When Cs$_3$KCo$_2$Cl$_8$ (space group P$\bar{3}$m1, #164) is calculated with r²SCAN+U+rVV10, the energy above hull (E$_{hull}$) is 38 meV atom⁻¹ and the ρ is 3.05 g/cm³.

We ran r²SCAN+rVV10 on RbLiLaBr$_5$ (space group C2/c, #15) and found that its energy above hull (E$_{hull}$) is 83 meV atom⁻¹, its E$_{coh}$ is 3.78 eV per atom and its ρ is 3.61 g/cm³.

We ran r²SCAN+rVV10 on C$_{16}$H$_{10}$ClNO$_2$ (space group P$\bar{1}$, #2) and found that its energy above hull (E$_{hull}$) is 273 meV atom⁻¹, its E$_{coh}$ is 5.39 eV per atom and its ρ is 1.53 g/cm³.

We ran r²SCAN+rVV10 on C$_{15}$H$_{16}$N$_2$O$_5$ (space group P2$_1$, #4) and found that its energy above hull (E$_{hull}$) is 249 meV atom⁻¹, its E$_{coh}$ is 4.91 eV per atom and its ρ is 1.48 g/cm³.

We ran r²SCAN+rVV10 on NaLiCdTe2 (space group P3m1) and found that its energy above hull (E$_{hull}$) is 0.0 meV atom⁻¹, its E$_{coh}$ is 2.73 eV per atom, its ρ is 4.71 g/cm³ and its ΔH$_f$ (incl. SOC) is -0.910 eV per atom.

When BaCaVF6 (space group P-31c) is calculated with r²SCAN+U, the energy above hull (E$_{hull}$) is 70 meV atom⁻¹ and the ρ is 3.64 g/cm³.

We ran r²SCAN+rVV10 on CoAu$_3$(NH$_3$)$_6$(CN)$_6$·2H$_2$O (space group P$\bar{1}$, #2) and found that its energy above hull (E$_{hull}$) is 107 meV atom⁻¹, its E$_{coh}$ is 4.11 eV per atom, its ρ is 3.42 g/cm³ and its ΔH$_f$ (incl. SOC) is -0.249 eV per atom.

We ran r²SCAN+U on Ac2MgFeO6 (space group C2/m) and found that its energy above hull (E$_{hull}$) is 0.0 meV atom⁻¹, its ρ is 8.39 g/cm³ and its ΔH$_f$ (incl. SOC) is -2.989 eV per atom.

When Sn$_2$S$_3$ (space group P2$_1$/m, #11) is calculated with r²SCAN+rVV10, the energy above hull (E$_{hull}$) is 72 meV atom⁻¹, the E$_{coh}$ is 3.68 eV per atom, the ρ is 4.58 g/cm³ and the ΔH$_f$ (incl. SOC) is -0.442 eV per atom. In experiments on Sn2S3 (Pnma), the formation enthalpy is -0.546 eV/atom (298 K). In experiments on Sn2S3 (ottemannite, Pnma), the density is 4.87 g/cm³ (synthetic).

When KHgF$_2$ (space group Pm, #6) is calculated with r2SCAN, the energy above hull (E$_{hull}$) is 63 meV atom⁻¹, the E$_{coh}$ is 2.85 eV per atom, the ρ is 5.03 g/cm³ and the ΔH$_f$ (incl. SOC) is -2.077 eV per atom.

We ran r²SCAN+rVV10 on CsTlAsH (space group P3m1) and found that its energy above hull (E$_{hull}$) is 70 meV atom⁻¹, its E$_{coh}$ is 2.40 eV per atom, its ρ is 5.54 g/cm³ and its ΔH$_f$ (incl. SOC) is -0.259 eV per atom.

When Cs$_2$MnTiS$_4$ (space group Fddd, #70) is calculated with r²SCAN+rVV10, the energy above hull (E$_{hull}$) is 10 meV atom⁻¹, the E$_{coh}$ is 4.29 eV per atom and the ρ is 3.35 g/cm³.

When CrTiO3 (space group P1) is calculated with r²SCAN+U, the energy above hull (E$_{hull}$) is 23 meV atom⁻¹ and the ρ is 4.79 g/cm³.

We ran r²SCAN+rVV10 on CsRbAuBr (space group R3m, #160) and found that its energy above hull (E$_{hull}$) is 74 meV atom⁻¹, its E$_{coh}$ is 2.81 eV per atom, its ρ is 4.76 g/cm³ and its ΔH$_f$ (incl. SOC) is -1.051 eV per atom.

We ran r2SCAN on CaIn$_2$O$_4$ (space group Cmcm, #63) and found that its energy above hull (E$_{hull}$) is 14 meV atom⁻¹, its E$_{coh}$ is 4.86 eV per atom and its ρ is 6.26 g/cm³.

When KNaSnF$_6$ (space group P312, #149) is calculated with r2SCAN, the energy above hull (E$_{hull}$) is 17 meV atom⁻¹, the E$_{coh}$ is 4.11 eV per atom, the ρ is 3.15 g/cm³ and the ΔH$_f$ (incl. SOC) is -2.948 eV per atom.